Calculated properties

[HSE06] Ca2CuO2F2 (I4/mmm): max abs(m) in Cu atomic spheres = 0.65 μB
[r²SCAN+U+rVV10] Pb2VCl6 (R-3): n(Pb 6s) per atom summed over filled states = 2.0, band center ε_6s − E_VBM of occupied Pb states = -7.86 eV, n(Pb 6p) per atom summed over filled states = 1.2, n(V 3d) per atom summed over filled states = 3.7, band center ε_3d − E_VBM of occupied V states = -0.95 eV, n(Cl 3p) per atom summed over filled states = 5.5
[r²SCAN] tetragonal AgCuCdSiSe4 (I-4) (remark: without LO-TO splitting): maximum zone-center phonon frequency (no LO-TO splitting) = 400 cm-1
[r²SCAN] antiperovskite La3AlN (Pm-3m): mass density = 5.73 g/cm3, energy relative to competing phases = -65 meV atom⁻¹, atomization energy per atom = 4.92 eV atom⁻¹, Fermi-level density of states = 0.46 per eV per atom
[r²SCAN] tetragonal ZrNiAu (I4mm): ρλ product along the least favorable axis = 17.1 ×10⁻¹⁶ Ω m²
[r²SCAN] tetragonal BaNd2In2O7 (P4_2/mnm): vibrational free energy at 50 K = 51 meV atom⁻¹, vibrational free energy at 100 K = 48 meV atom⁻¹, vibrational free energy at 200 K = 35 meV atom⁻¹, vibrational free energy at 298 K = 13 meV atom⁻¹, vibrational free energy at 600 K = -93 meV atom⁻¹, vibrational free energy at 1000 K = -291 meV atom⁻¹
[r²SCAN+rVV10] orthorhombic LaSn2Se4 (Cmcm): D(EF) with spin-orbit interaction = 0.46 per eV per atom
[HSE06] D019 Fe3Ga (P6_3/mmc), (10-10) biaxial strain, ε = -1.6% (remark: doubtful): strain energy = 5.102 meV atom⁻¹, mean in-plane stress σ∥ (positive = tensile) = -3.865 GPa